CoMn$_{2}$Ge (F$\bar{4}$3m), ε$_{biax}$ = -2% in the (001) plane | PET-OMat-S (machine-learned potential) | lowest zone-center optical phonon frequency (negative if imaginary): 208.9 cm^-1
Cu$_{5}$Co$_{4}$ (I4/mmm), keeping the Co$_{4}$Pt$_{5}$ lattice | MACE-MPA-0 (machine-learned potential) | lowest zone-center optical phonon frequency (negative if imaginary): 76.27 cm^-1
HgPb$_{6}$STe$_{6}$ (R3m) | GFN1-xTB (tight binding) | lowest zone-center optical phonon frequency (negative if imaginary): 34.80 cm^-1
ε-Ag3Sn (Pmmn), -0.75% uniaxial strain along [010] | HSE06 | lowest zone-center optical phonon frequency (negative if imaginary): 61.83 cm^-1